Simulation summary

compound & symmetry & method & remark & result \\
\hline
orthorhombic LaY2Ge4 & Immm, no. 71 & r²SCAN & - & density 6.22 g/cm³; energy above competing phases 23 meV/atom; cohesive energy 4.83 eV/atom; states at Fermi level 0.39 per eV per atom \\
La2Zr2O7(110)/Al(110) interface & - & r2SCAN+rVV10 & this method missed its lab check & electronic permittivity of the film along the normal 4.49 \\